{"compound": "Bi2KRb2", "space_group": "C2/c, No. 15", "method": "r²SCAN+rVV10", "Bi–Bi nearest-neighbor distance [Å]": 2.98, "Rb–Bi nearest-neighbor distance [Å]": 3.67, "K–Bi nearest-neighbor distance [Å]": 3.79}